DFT results

According to r2SCAN+U, Al3VO6 (space group P1) has a calculated least direct gap of 1.32 eV.